First-principles data

Q: What does r²SCAN+rVV10 give for a film of SrHfO₃(010) on RuAl(100) (remark: this method missed its lab check)?
A: The bulk static dielectric constant of the film material along the film normal is 29.0 and the clamped-ion bulk permittivity of the film material in the film thickness direction is 4.09.